Q: What does r2SCAN+rVV10 and r2SCAN give for GaPTeSe3 (space group P1)?
A: The largest shear thickness coupling k2 is 2.6 %, the largest clamped film e31f is 0.25 C/m² and the largest harvesting figure is 0.67 GPa.

Task: estimate the r2SCAN meta-GGA result for CdIn2GeN4 (space group I-42m).
Answer: largest shear thickness coupling k2 3.8 %, largest clamped film e31f 0.65 C/m² and largest harvesting figure 3.8 GPa

Q: What does r2SCAN+rVV10 and r2SCAN give for ordered In0.875Al0.125As (space group F-43m)?
A: The largest shear thickness coupling k2 is 0.1 %, the largest clamped film e31f is 0.07 C/m² and the largest harvesting figure is 0 GPa.

Q: What does r2SCAN meta-GGA give for Tb3CuSnS7 (space group P63)?
A: The largest shear thickness coupling k2 is 7.2 %, the largest clamped film e31f is 0.68 C/m² and the largest harvesting figure is 3.3 GPa.